{"formula": "B-phase vanadium dioxide", "xc": "r²SCAN", "unit cell volume [Å³]": 270.7, "number of formula units Z": 8}
{"formula": "Zr4TiSiSb2", "sg": "I4/mcm", "xc": "r²SCAN", "unit cell volume [Å³]": 646.4, "number of formula units Z": 4}
{"formula": "spinel FeV2O4", "xc": "r²SCAN", "unit cell volume [Å³]": 588.0, "number of formula units Z": 8}
{"formula": "ZrSiC2", "sg": "P3m1", "xc": "GGA-PBEsol", "volume of the unit cell (8 atoms) [Å³]": 105.3, "volume per atom [Å³]": 13.16}
{"formula": "YFe2Ge2", "sg": "I4/mmm", "xc": "CHGNet 0.3.0 (machine-learned potential)", "volume of the unit cell [Å³]": 162.5, "number of atoms in the cell": 10}
{"formula": "A15 Cr3Rh", "xc": "SevenNet-l3i5 (machine-learned potential)", "unit cell volume [Å³]": 99.62, "number of formula units Z": 2}
{"formula": "TiTa8N", "sg": "P4/nmm", "xc": "r²SCAN", "unit cell volume (20 atoms) [Å³]": 330.6}
{"formula": "cesium hexafluoroosmate(IV)", "sg": "I4/mmm", "xc": "r²SCAN", "unit cell volume [Å³]": 371.7, "number of atoms in the cell": 18}
{"formula": "silicon dioxide", "sg": "Pna21", "xc": "PW91", "cell volume V [Å³]": 167.9, "number of atoms in the cell": 12}
{"formula": "LiBaTlSb2", "sg": "I-4m2", "xc": "r²SCAN", "unit cell volume (10 atoms) [Å³]": 311.3}
{"formula": "Cd2Hg3S3Se2", "sg": "Imm2", "xc": "r²SCAN", "volume of the conventional unit cell [Å³]": 544.7, "number of formula units Z": 2, "volume per atom [Å³]": 27.23}
{"formula": "Ge3Si2C", "sg": "P3m1", "xc": "GGA-PBEsol", "unit-cell volume (Z = 2) [Å³]": 218.0}
{"formula": "BeTe", "sg": "P42/mnm", "xc": "r²SCAN", "unit cell volume [Å³]": 190.1, "number of atoms in the cell": 8}
{"formula": "RbScHfO4", "sg": "P-1", "xc": "HSE", "cell volume V [Å³]": 237.6, "number of atoms in the cell": 14, "volume per atom [Å³]": 16.97}
{"formula": "matlockite-type BaFCl", "xc": "vdW-DF-cx", "volume of the unit cell (Z = 2) [Å³]": 135.3}
{"formula": "SrCuF6", "sg": "P-1", "xc": "r²SCAN", "cell volume (Z = 1) [Å³]": 96.96, "volume per atom [Å³]": 12.12}